Computed values

Fe<sub>3</sub>RuAl<sub>8</sub> (space group Immm, #71) / r2SCAN / unit cell volume (24 atoms) 306.9 Å³
B2O3 (space group Ccc2) / r2SCAN / unit cell volume (40 atoms) 454.4 Å³
TiSe<sub>2</sub> (space group R-3m, #166) / r2SCAN+D4 / unit cell volume (hexagonal axes, 9 atoms) 207.1 Å³
MgZrZn (space group P4/nmm) / r2SCAN+D3(BJ)-ATM / unit cell volume 115.2 Å³ / number of formula units Z 2 / volume per atom 19.21 Å³